Calculated properties

r2SCAN+rVV10 gives tetragonal PbBiCuO2Se in P4/nmm, no. 129 (orbitals: Bi Cu O Pb Se) a monolayer VBM O(p) fraction of 4 %, a Pb s contribution to the monolayer valence band maximum of 0.00 %, a monolayer VBM Pb(p) fraction of 0.00 %, a Se s contribution to the monolayer valence band maximum of 1 %, a monolayer VBM Se(p) fraction of 43 % and a monolayer CBM Bi(s) fraction of 3 %.